Simulation summary

Crystal & Space group & Method & Result \\
\hline
C18H15AgN4O4 & P-1, no. 2 & r²SCAN+rVV10 & electric field gradient V$_{zz}$ at Ag -23.5 ×10²¹ V/m²; (V$_{xx}$ − V$_{yy}$)/V$_{zz}$ at the Ag site 0.12 \\
CeAcVN$_4$ & Cmcm & r²SCAN & electric field gradient V$_{zz}$ at Ac -12.6 ×10²¹ V/m²; (V$_{xx}$ − V$_{yy}$)/V$_{zz}$ at the Ac site 0.87; electric field gradient V$_{zz}$ at V 6.22 ×10²¹ V/m²; (V$_{xx}$ − V$_{yy}$)/V$_{zz}$ at the V site 0.11; magnitude of the V quadrupole coupling constant 7.82 MHz; highest zero-field quadrupole resonance frequency of the V nuclei 1.67 MHz \\
Ti$_3$Sn & Pmmn & r²SCAN & electric field gradient V$_{zz}$ at Sn 3.15 ×10²¹ V/m²; (V$_{xx}$ − V$_{yy}$)/V$_{zz}$ at the Sn site 0.88 \\
Nb$_6$NiSn$_2$ & P-62m & r²SCAN & electric field gradient V$_{zz}$ at Ni -1.98 ×10²¹ V/m²; (V$_{xx}$ − V$_{yy}$)/V$_{zz}$ at the Ni site 0.00; magnitude of the Ni quadrupole coupling constant 7.78 MHz; highest zero-field quadrupole resonance frequency of the Ni nuclei 3.89 MHz; electric field gradient V$_{zz}$ at Sn 12.1 ×10²¹ V/m²; (V$_{xx}$ − V$_{yy}$)/V$_{zz}$ at the Sn site 0.00 \\
Cs2Tm2US6 & C2/m, #12 & r²SCAN+rVV10 & electric field gradient V$_{zz}$ at Cs -13.9 ×10²¹ V/m²; (V$_{xx}$ − V$_{yy}$)/V$_{zz}$ at the Cs site 0.02; magnitude of the Cs quadrupole coupling constant 1.15 MHz; highest zero-field quadrupole resonance frequency of the Cs nuclei 0.247 MHz \\
YPd2Zn5 & Immm & r²SCAN & electric field gradient V$_{zz}$ at Y 9.45 ×10²¹ V/m²; (V$_{xx}$ − V$_{yy}$)/V$_{zz}$ at the Y site 0.40; electric field gradient V$_{zz}$ at Pd -5.46 ×10²¹ V/m²; (V$_{xx}$ − V$_{yy}$)/V$_{zz}$ at the Pd site 0.57; magnitude of the Pd quadrupole coupling constant 87.1 MHz; highest zero-field quadrupole resonance frequency of the Pd nuclei 24.7 MHz \\
AgBi(CO$_3$)$_2$ & C2/c & r²SCAN & electric field gradient V$_{zz}$ at Ag -15.7 ×10²¹ V/m²; (V$_{xx}$ − V$_{yy}$)/V$_{zz}$ at the Ag site 0.38; electric field gradient V$_{zz}$ at Bi 2.77 ×10²¹ V/m²; (V$_{xx}$ − V$_{yy}$)/V$_{zz}$ at the Bi site 0.46; magnitude of the Bi quadrupole coupling constant 28.3 MHz; highest zero-field quadrupole resonance frequency of the Bi nuclei 4.63 MHz \\
Hf6IrSn & R-3 & r²SCAN & electric field gradient V$_{zz}$ at Sn -1.88 ×10²¹ V/m²; (V$_{xx}$ − V$_{yy}$)/V$_{zz}$ at the Sn site 0.00 \\
NaZn(BH4)3 & P21/c & r²SCAN & electric field gradient V$_{zz}$ at Na -0.60 ×10²¹ V/m²; (V$_{xx}$ − V$_{yy}$)/V$_{zz}$ at the Na site 0.44; magnitude of the Na quadrupole coupling constant 1.51 MHz; highest zero-field quadrupole resonance frequency of the Na nuclei 0.780 MHz; electric field gradient V$_{zz}$ at Zn 7.15 ×10²¹ V/m²; (V$_{xx}$ − V$_{yy}$)/V$_{zz}$ at the Zn site 0.33 \\
Y4As3S & I4/mmm & r²SCAN & electric field gradient V$_{zz}$ at S -0.30 ×10²¹ V/m²; (V$_{xx}$ − V$_{yy}$)/V$_{zz}$ at the S site 0.00; magnitude of the S quadrupole coupling constant 0.508 MHz; highest zero-field quadrupole resonance frequency of the S nuclei 0.254 MHz \\
La$_2$Zn$_5$Si & Cmcm & r²SCAN & electric field gradient V$_{zz}$ at Si -1.61 ×10²¹ V/m²; (V$_{xx}$ − V$_{yy}$)/V$_{zz}$ at the Si site 0.13 \\
CuMg3O4 & Pm-3m & r²SCAN & electric field gradient V$_{zz}$ at Cu 1.44 ×10²¹ V/m²; (V$_{xx}$ − V$_{yy}$)/V$_{zz}$ at the Cu site 0.00; magnitude of the Cu quadrupole coupling constant 7.67 MHz; highest zero-field quadrupole resonance frequency of the Cu nuclei 3.84 MHz; electric field gradient V$_{zz}$ at Mg -0.13 ×10²¹ V/m²; (V$_{xx}$ − V$_{yy}$)/V$_{zz}$ at the Mg site 0.24 \\
Zr$_2$NiPtCu$_2$In$_2$ & P-4m2 & r²SCAN & electric field gradient V$_{zz}$ at Zr -2.13 ×10²¹ V/m²; (V$_{xx}$ − V$_{yy}$)/V$_{zz}$ at the Zr site 0.64; magnitude of the Zr quadrupole coupling constant 9.07 MHz; highest zero-field quadrupole resonance frequency of the Zr nuclei 2.54 MHz; electric field gradient V$_{zz}$ at Ni 0.24 ×10²¹ V/m²; (V$_{xx}$ − V$_{yy}$)/V$_{zz}$ at the Ni site 0.00 \\
KAgB2Br8 & R-3 & r²SCAN+rVV10 & electric field gradient V$_{zz}$ at B -0.149 ×10²¹ V/m²; (V$_{xx}$ − V$_{yy}$)/V$_{zz}$ at the B site 0.00; magnitude of the B quadrupole coupling constant 0.147 MHz; highest zero-field quadrupole resonance frequency of the B nuclei 0.073 MHz \\
La2Sc2Ge2O & I4/mmm & r²SCAN & electric field gradient V$_{zz}$ at O 1.45 ×10²¹ V/m²; (V$_{xx}$ − V$_{yy}$)/V$_{zz}$ at the O site 0.00; magnitude of the O quadrupole coupling constant 0.896 MHz; highest zero-field quadrupole resonance frequency of the O nuclei 0.269 MHz \\
KHBr & C2/m & r²SCAN+rVV10 & electric field gradient V$_{zz}$ at K 0.80 ×10²¹ V/m²; (V$_{xx}$ − V$_{yy}$)/V$_{zz}$ at the K site 0.38; magnitude of the K quadrupole coupling constant 1.16 MHz; highest zero-field quadrupole resonance frequency of the K nuclei 0.596 MHz; electric field gradient V$_{zz}$ at H 3.07 ×10²¹ V/m²; (V$_{xx}$ − V$_{yy}$)/V$_{zz}$ at the H site 0.03 \\
KBr$_4$ & P-1 & r²SCAN+rVV10 & electric field gradient V$_{zz}$ at K 1.27 ×10²¹ V/m²; (V$_{xx}$ − V$_{yy}$)/V$_{zz}$ at the K site 0.52; magnitude of the K quadrupole coupling constant 1.84 MHz; highest zero-field quadrupole resonance frequency of the K nuclei 0.963 MHz \\
Fr$_4$HfPo$_4$ & I-42m & r²SCAN+rVV10 & electric field gradient V$_{zz}$ at Fr 9.43 ×10²¹ V/m²; (V$_{xx}$ − V$_{yy}$)/V$_{zz}$ at the Fr site 0.07; electric field gradient V$_{zz}$ at Hf -0.65 ×10²¹ V/m²; (V$_{xx}$ − V$_{yy}$)/V$_{zz}$ at the Hf site 0.00; magnitude of the Hf quadrupole coupling constant 53.1 MHz; highest zero-field quadrupole resonance frequency of the Hf nuclei 11.4 MHz \\
CuGaCOCl$_4$ & P-1 & r²SCAN+rVV10 & electric field gradient V$_{zz}$ at Cu -4.92 ×10²¹ V/m²; (V$_{xx}$ − V$_{yy}$)/V$_{zz}$ at the Cu site 0.18; magnitude of the Cu quadrupole coupling constant 26.2 MHz; highest zero-field quadrupole resonance frequency of the Cu nuclei 13.2 MHz; electric field gradient V$_{zz}$ at Ga -4.28 ×10²¹ V/m²; (V$_{xx}$ − V$_{yy}$)/V$_{zz}$ at the Ga site 0.23 \\
Ag$_3$ClF$_5$ & C2/m & r²SCAN & electric field gradient V$_{zz}$ at Cl -20.3 ×10²¹ V/m²; (V$_{xx}$ − V$_{yy}$)/V$_{zz}$ at the Cl site 0.70; magnitude of the Cl quadrupole coupling constant 40.1 MHz; highest zero-field quadrupole resonance frequency of the Cl nuclei 21.6 MHz \\
Hf$_6$MnP$_2$ & P-62m & r²SCAN & electric field gradient V$_{zz}$ at Mn 3.19 ×10²¹ V/m²; (V$_{xx}$ − V$_{yy}$)/V$_{zz}$ at the Mn site 0.02; magnitude of the Mn quadrupole coupling constant 25.4 MHz; highest zero-field quadrupole resonance frequency of the Mn nuclei 7.62 MHz; electric field gradient V$_{zz}$ at P -0.30 ×10²¹ V/m²; (V$_{xx}$ − V$_{yy}$)/V$_{zz}$ at the P site 0.17 \\
YCu$_2$Ge$_2$ & P4/nmm & r²SCAN & electric field gradient V$_{zz}$ at Y 3.12 ×10²¹ V/m²; (V$_{xx}$ − V$_{yy}$)/V$_{zz}$ at the Y site 0.00 \\
KCuPdS5 & P21/m & r²SCAN & electric field gradient V$_{zz}$ at K 0.89 ×10²¹ V/m²; (V$_{xx}$ − V$_{yy}$)/V$_{zz}$ at the K site 0.55; magnitude of the K quadrupole coupling constant 1.30 MHz; highest zero-field quadrupole resonance frequency of the K nuclei 0.683 MHz; electric field gradient V$_{zz}$ at Cu 2.32 ×10²¹ V/m²; (V$_{xx}$ − V$_{yy}$)/V$_{zz}$ at the Cu site 0.14 \\
TaAlGe & Fdd2 & r²SCAN & electric field gradient V$_{zz}$ at Ta -5.44 ×10²¹ V/m²; (V$_{xx}$ − V$_{yy}$)/V$_{zz}$ at the Ta site 0.38; magnitude of the Ta quadrupole coupling constant 417 MHz; highest zero-field quadrupole resonance frequency of the Ta nuclei 88.0 MHz; electric field gradient V$_{zz}$ at Al -2.72 ×10²¹ V/m²; (V$_{xx}$ − V$_{yy}$)/V$_{zz}$ at the Al site 0.23 \\
YNiIn2 & Cmcm & r²SCAN & electric field gradient V$_{zz}$ at In 9.18 ×10²¹ V/m²; (V$_{xx}$ − V$_{yy}$)/V$_{zz}$ at the In site 0.04; magnitude of the In quadrupole coupling constant 171 MHz; highest zero-field quadrupole resonance frequency of the In nuclei 28.6 MHz \\
iron antimonate (FeSbO$_4$) & Cmmm & r²SCAN+U & electric field gradient V$_{zz}$ at Fe -3.35 ×10²¹ V/m²; (V$_{xx}$ − V$_{yy}$)/V$_{zz}$ at the Fe site 0.82; electric field gradient V$_{zz}$ at Sb 10.8 ×10²¹ V/m²; (V$_{xx}$ − V$_{yy}$)/V$_{zz}$ at the Sb site 0.85; magnitude of the Sb quadrupole coupling constant 142 MHz; highest zero-field quadrupole resonance frequency of the Sb nuclei 38.5 MHz \\
Tl$_2$HgIn$_2$Cl$_6$ & P-1 & r²SCAN+rVV10 & electric field gradient V$_{zz}$ at Tl -4.58 ×10²¹ V/m²; electric field gradient V$_{zz}$ at In -18.8 ×10²¹ V/m²; (V$_{xx}$ − V$_{yy}$)/V$_{zz}$ at the In site 0.08; magnitude of the In quadrupole coupling constant 350 MHz; highest zero-field quadrupole resonance frequency of the In nuclei 58.4 MHz \\
YTi2Ge2 & I4/mmm & r²SCAN & electric field gradient V$_{zz}$ at Ge 7.77 ×10²¹ V/m²; (V$_{xx}$ − V$_{yy}$)/V$_{zz}$ at the Ge site 0.00; magnitude of the Ge quadrupole coupling constant 36.8 MHz; highest zero-field quadrupole resonance frequency of the Ge nuclei 6.14 MHz \\
Zn4CrSe5 & Cm & r²SCAN & electric field gradient V$_{zz}$ at Cr -2.36 ×10²¹ V/m²; (V$_{xx}$ − V$_{yy}$)/V$_{zz}$ at the Cr site 0.50; magnitude of the Cr quadrupole coupling constant 8.58 MHz; highest zero-field quadrupole resonance frequency of the Cr nuclei 4.46 MHz \\
MnVO$_4$ & C2/m & r²SCAN+U & electric field gradient V$_{zz}$ at Mn -0.52 ×10²¹ V/m²; (V$_{xx}$ − V$_{yy}$)/V$_{zz}$ at the Mn site 0.54; magnitude of the Mn quadrupole coupling constant 4.14 MHz; highest zero-field quadrupole resonance frequency of the Mn nuclei 1.18 MHz; electric field gradient V$_{zz}$ at V -3.60 ×10²¹ V/m²; (V$_{xx}$ − V$_{yy}$)/V$_{zz}$ at the V site 0.07 \\
Ce2PuSb2N2 & C2/m & r²SCAN & electric field gradient V$_{zz}$ at Sb 24.9 ×10²¹ V/m²; (V$_{xx}$ − V$_{yy}$)/V$_{zz}$ at the Sb site 0.07; magnitude of the Sb quadrupole coupling constant 327 MHz; highest zero-field quadrupole resonance frequency of the Sb nuclei 98.1 MHz; electric field gradient V$_{zz}$ at N -0.46 ×10²¹ V/m²; (V$_{xx}$ − V$_{yy}$)/V$_{zz}$ at the N site 0.65 \\
Y$_3$Ag$_4$Al$_2$ & C2/m & r²SCAN & electric field gradient V$_{zz}$ at Al 3.12 ×10²¹ V/m²; (V$_{xx}$ − V$_{yy}$)/V$_{zz}$ at the Al site 0.34; magnitude of the Al quadrupole coupling constant 11.1 MHz; highest zero-field quadrupole resonance frequency of the Al nuclei 3.25 MHz \\